LuAg$_3$O$_6$ (P3$_1$21) / r²SCAN / unit cell volume (Z = 3): 396.0 Å³
RbLaS2 (R-3m) / GGA-PBEsol / cell volume V (hexagonal axes): 357.2 Å³ / number of formula units Z: 3 / volume per atom: 29.77 Å³
Nowotny–Juza LiMgAs / LDA / unit cell volume: 225.9 Å³ / number of formula units Z: 4 / volume per atom: 18.83 Å³
Mn$_3$Si (P4/mmm) / GGA-PBEsol / unit cell volume: 42.34 Å³ / number of formula units Z: 1